DFT results

At the r2SCAN+U+rVV10 level, Sc2TiO5 (Cmc21) shows a ΔEf of -3.70 eV per atom.

At the r2SCAN with HSE06 band edges level, a tellurium vacancy defect in Ag₂TeS₃ (Cc) (remark: further charges may be stable) shows a triple acceptor level (2−/3−) above Ev of 1.70 eV, a triple acceptor level (2−/3−) below Ec of 0.58 eV, a transition level (3−/4−) above Ev of 1.83 eV and a transition level (3−/4−) below Ec of 0.44 eV.

At the r2SCAN+rVV10 level, C2H10AlB5N2O10 (Pc) shows a per-atom electron population of the occupied B(2p) states of 1.1, a centroid of the occupied B 2p PDOS (E_VBM = 0) of -4.68 eV, a per-atom electron population of the occupied C(2p) states of 2.9, a centroid of the occupied C 2p PDOS (E_VBM = 0) of -4.91 eV, a per-atom electron population of the occupied O(2p) states of 5.0 and a centroid of the occupied O 2p PDOS (E_VBM = 0) of -2.74 eV.

According to LDA, AlB2-type TiB₂ (-1.2% biaxial strain in the (10-10) plane) has a density of states within about 0.2 eV of the Fermi energy of 0.130 states/eV per atom.